DFT results

At the r²SCAN level, Y$_{2}$In$_{3}$Ge (Pmm2) shows a plasma frequency of 3.94 eV, a rms Fermi velocity of 6.13 ×10⁵ m/s, a resistivity times mean free path of 20.5 ×10⁻¹⁶ Ω m², a lowest plasma frequency of 3.77 eV, a highest plasma frequency of 4.17 eV and a resistivity times mean free path along best axis of 18.4 ×10⁻¹⁶ Ω m².